Computed values

PBEsol0 gives Sn2Pb3Se2Te3 in R3m, No. 160 ([1-100] axis strained uniaxially by -1.6%) a calculated band gap of 0.7 eV. r2SCAN+rVV10 gives Ge32As29Se39 glass (remark: a learned potential made the glass) a mean Born charge (As) of -0.01 e, a mean Born charge (Ge) of 2.05 e and a mean Born charge (Se) of -1.67 e. r2SCAN meta-GGA predicts that SrZn2 in Imma has a shear modulus of 15.9 GPa, a Young's modulus of 42.1 GPa, a Poisson ratio of 0.32, a density of 5.18 g/cm³, a hydrostatic bulk modulus of 39.3 GPa and a universal anisotropy index of 1.4. r2SCAN meta-GGA gives Ho2Fe2Ge2N in C2/m, No. 12 (remark: 4f levels left out) a calculated band gap of 0.0 eV. r2SCAN+U predicts that MgNiF4 in I41md has a Neel temperature of 15 K, a mean field temperature of 28 K, a Curie Weiss temperature of -37 K, a magnon bandwidth of 7.6 meV, a fastest magnon speed of 2.4 km/s and a slowest magnon speed of 1.3 km/s. Boltzmann equation in r2SCAN+U+rVV10 predicts that Cu2Mg(PO4)2 in P1, No. 1 has a share of the lattice thermal conductivity that is tunnelling between modes at 300 K by the Boltzmann equation in r2SCAN+U of 4.25 % and a mean width of the phonons, as a share of their frequency, in r2SCAN+U with dispersion forces at 300 K of 1.71 %. HSE06 hybrid DFT gives YAsO4 in P21/c, No. 14 a calculated band gap of 6.1 eV. r2SCAN meta-GGA gives Ni5InGa2 in I4/mmm, No. 139 a width of hyperbolic range of 0.00 eV and a mean interband ε2 from 800 to 2500 nm of 33. r2SCAN meta-GGA gives Zr4Nb3 in P21/m, No. 11 a plasma frequency of 3.16 eV, a rms Fermi velocity of 2.42 ×10⁵ m/s, a resistivity times mean free path of 13.3 ×10⁻¹⁶ Ω m², a lowest plasma frequency of 2.93 eV, a highest plasma frequency of 3.30 eV and a resistivity times mean free path along best axis of 12.3 ×10⁻¹⁶ Ω m². CHGNet 0.3.0 (machine-learned potential) predicts that CdIr2Sn2 in P-3m1 (+2% biaxial strain in the (0001) plane) has a lowest optical phonon at the zone centre (negative if imaginary) of -47.28 cm⁻¹. r2SCAN meta-GGA predicts that Sc3TiP4 in Cmmm, No. 65 has a resistivity times mean free path along worst axis of 21.0 ×10⁻¹⁶ Ω m². HSE06+D3 gives CdPo in F-43m a calculated band gap of 0.3 eV. r2SCAN meta-GGA predicts that BiGaO3 in Amm2 has a volume of 14 Å³/atom. r2SCAN meta-GGA gives CaCu3Ge in Cmcm, No. 63 a volume of 17 Å³/atom. DD-RSH-CAM gives a H interstitial (H_i) in LiNbO2 in R3m, No. 160 a transition level above valence band (+1/0) of 1.89 eV, a transition level below conduction band (+1/0) of 0.75 eV, a transition level above valence band (0/-1) of 2.01 eV and a transition level below conduction band (0/-1) of 0.63 eV. r2SCAN meta-GGA gives BaSrGa4O8 in Imm2, No. 44 an elastic constant (C11) of 136 GPa, an elastic constant (C12) of 53.9 GPa, an elastic constant (C13) of 48.5 GPa, an elastic constant (C22) of 171 GPa, an elastic constant (C23) of 70.1 GPa and an elastic constant (C33) of 139 GPa.